Calculated properties

At the rSCAN level, LaSc6InN8 in C2/m shows a conventional cell volume (Z = 2) of 401.5 Å³.

According to DFT (PBE), ZrSi7C8 in P3m1 has a conventional cell volume of 178.7 Å³ and a number of formula units Z of 1.

According to DFT (PBEsol), Na2H8AsPO10 in Pm has a conventional cell volume (Z = 1) of 218.3 Å³ and a volume per atom of 9.924 Å³.

According to r2SCAN meta-GGA, CaC4O4 (calcium squarate) in I41/amd has a conventional cell volume (Z = 4) of 486.0 Å³ and a volume per atom of 13.50 Å³.

According to r2SCAN meta-GGA, Au4B4TeSSe6 in P1 has a conventional cell volume of 308.1 Å³ and a number of atoms in the cell of 16.

According to r2SCAN meta-GGA, CsAu(IO3)4 in P1 has a conventional cell volume of 324.4 Å³ and a number of formula units Z of 1.

At the r2SCAN meta-GGA level, Ba3GeO5 in P-43m shows a conventional cell volume (9 atoms) of 172.8 Å³.

According to r2SCAN meta-GGA, Hf4SnC2Se in P-6m2 has a conventional cell volume of 133.0 Å³, a number of atoms in the cell of 8 and a volume per atom of 16.63 Å³.